Calculated properties

Formula, Symmetry, Theory, Result
Ag₃MgSr₄, Pmm2, r2SCAN, Re(ε) at 633 nm -9.6; imaginary part of the dielectric constant at a wavelength of 633 nm 6.9
ordered Mg₀.₇₅Zn₀.₂₅Al₃, P4/mmm, r2SCAN, Re(ε) at 633 nm -50; imaginary part of the dielectric constant at a wavelength of 633 nm 41
SnZn₃Ba₂, Fmmm, r2SCAN, Re(ε) at 633 nm -4.4; imaginary part of the dielectric constant at a wavelength of 633 nm 9.0
RhRu₂ZrB, P4/mmm, r2SCAN, Re(ε) at 633 nm 17; imaginary part of the dielectric constant at a wavelength of 633 nm 17
GaTi₅Sb₂, I4/mcm, r2SCAN, Re(ε) at 633 nm 1.2; imaginary part of the dielectric constant at a wavelength of 633 nm 15
InZn₂PdSr, Imm2, r2SCAN, Re(ε) at 633 nm -18; imaginary part of the dielectric constant at a wavelength of 633 nm 12
UPTe, I4/mmm, r2SCAN, Re(ε) at 633 nm 4.8; imaginary part of the dielectric constant at a wavelength of 633 nm 14
AlTaCo₂, Fm3̄m, r2SCAN, Re(ε) at 633 nm 22